Calculated properties

Crystal  Space group  System  Theory  Remark  Result  experiment
BaGeP  P21/m  -  r²SCAN+rVV10  -  elastic constant (C46) 0.0 GPa  -
Al3ZnY2  P63/mmc  -  PET-OMAD-S (machine-learned potential)  -  elastic constant C44 44.56 GPa; Poisson's ratio (Hill average) 0.228; longitudinal speed of sound in a polycrystal 5.426 km/s; transverse speed of sound in a polycrystal 3.221 km/s; elastic Debye temperature 394.9 K  -
PdGd  Cmcm  -  r²SCAN+D4  -  spin moment of Gd 7.13 μB  -
BeSeO4  I-4  -  the RPA on formation and cohesion (on r²SCAN's orbitals)  -  formation energy by the RPA -1.50 eV per atom; cohesive energy by the RPA 4.07 eV per atom  BeSeO4 (phase not stated): formation enthalpy = -892.4 kJ/mol, or -1.542 eV/atom (298 K)
Ag6As2O6SeS  R3  -  r2SCAN meta-GGA  doubtful  mean electronic relative permittivity 6.461; long-wavelength refractive index (mean over directions) 2.542  -
CaLa2Pt  Cmcm  -  r2SCAN meta-GGA  -  interband ε2 (0.5 eV) 83; interband ε2 (0.75 eV) 48; interband ε2 (1 eV) 40; interband ε2 (1.25 eV) 33; interband ε2 (1.5 eV) 25; interband ε2 (2 eV) 15  -
CuFeO5P  Pnma  -  r²SCAN+U  -  distance to the next valence band of its spin 0.03 eV  -
Pb2Sb2O7  Ima2  -  HSE06 hybrid DFT  -  electronic permittivity 4.70; refractive index 2.17; birefringence 0.021; reflectance below the gap 0.136; electronic polarisability 20.5 Å³ per formula unit  -
Zn6BeS4Te3  Cm  Cu substituting for Zn (Cu_Zn) (site 3 of 6), 1 in 12  M05-2X  doubtful  net spin moment of the cell 0.000 μB; largest spin moment on one atom 0.000 μB  -
bilayer with PtSTe on top of PtSe2  -  -  r²SCAN+rVV10  -  binding energy 15.30 meV/Å²; spacing 3.599 Å; interface dipole -0.265 eV  -
La2SrGeN4  Cmcm  -  r2SCAN meta-GGA  -  electron density of states mass 0.78 m_e; effective density of conduction states at 300 K 1.7e+19 per cm³; distance to the next conduction band 0.09 eV; hole mass 2.3 m_e; hole density of states mass 3.4 m_e; effective density of valence states at 300 K 1.6e+20 per cm³  -
PaPoO  P4/nmm  -  r²SCAN+rVV10  -  volume 23.4 Å³ per atom  -
YAu3  Pmmn  (001) surface, 10.2 Å film  HSE06 hybrid DFT  -  density of states within about 0.2 eV of the Fermi level 0.350 states/eV per atom  -
Na3ScAs2Se6  C2/m  -  r2SCAN meta-GGA  -  energy above hull 54 meV/atom; cohesive energy 3.34 eV/atom; density 4.43 g/cm³  -
Ti2NbCo3  Imma  -  r2SCAN meta-GGA  -  nearest neighbours (Ti–Co) 2.56 Å; nearest neighbours (Nb–Co) 2.64 Å  -
melt-quenched amorphous InGaZnO4  -  F at an interstitial site (F_i), mean over sites  HSE06 hybrid DFT  this method missed its lab check; a learned potential made the glass; only 3 of 6 sites gave a value; often inside a band  vertical level above valence band (charge 0 to -1) 3.18 eV; vertical level below conduction band (charge 0 to -1) -0.46 eV  -